Simulation summary

Formula; Space group; Functional; Result
MgBeHg4S6; #8; TPSS; "conventional cell volume 567.6 Å³; number of atoms in the cell 24; volume per atom 23.65 Å³"
Ca5Al; Pnma; DFT (r2SCAN); "unit cell volume 919.9 Å³; number of formula units Z 4; volume per atom 38.33 Å³"
K2PdI5; P4/mcc; r²SCAN+rVV10; "cell volume V 650.7 Å³; number of atoms in the cell 16"
LuCo9Si4; #140; DFT-PBE; "unit cell volume 670.9 Å³; number of formula units Z 4"
ScGaAlN3; #156; DFT-PBEsol; volume of the unit cell (6 atoms) 57.92 Å³
β-quartz GeO2; -; DFT (LDA); unit cell volume (9 atoms) 144.0 Å³
Ga2SeS; P3m1; DFT (LDA); "unit cell volume 176.9 Å³; number of atoms in the cell 8"
InAl2P3; Immm; DFT (LDA); "unit cell volume (12 atoms) 206.3 Å³; volume per atom 17.19 Å³"